Y2O3 in R3m by optB88-vdW -> volume of the conventional unit cell (hexagonal axes, Z = 3) 228.9 Å³
V3Ga in P6_3/mmc by HSE06 -> volume of the unit cell (Z = 2) 108.2 Å³
ε-ZrH2 by LDA -> unit-cell volume (6 atoms) 52.86 Å³, volume per atom 8.810 Å³
Na23Tb3Mn10O36 in C2 by r²SCAN+U -> unit cell volume 1567 Å³, number of formula units Z 2
LiAg2CaBr6 in P-1 by r²SCAN+rVV10 -> cell volume (Z = 1) 268.0 Å³, volume per atom 26.80 Å³
Hf2SnO5 in Amm2 by r2SCAN -> unit cell volume 225.4 Å³, number of atoms in the cell 16, volume per atom 14.09 Å³
Ba2SnTcO6 in P4/mmm by r²SCANh -> volume of the conventional unit cell (Z = 3) 405.3 Å³
Zr4S2SeTe5 in Pm by rev-vdW-DF2 -> unit cell volume 337.0 Å³, number of atoms in the cell 12
BaSrNi2As4 in Amm2 by r2SCAN -> cell volume 333.3 Å³, number of formula units Z 2
ZrGeTe4 in Cmc2_1 by HSE06 -> unit-cell volume 760.3 Å³, number of formula units Z 4
Ca5Cu in P4/mmm by r2SCAN -> unit cell volume 212.9 Å³, number of formula units Z 1
Hf3ZrPd2 in P4mm by PET-MAD-S 1.6 (machine-learned potential) -> cell volume 117.0 Å³, number of atoms in the cell 6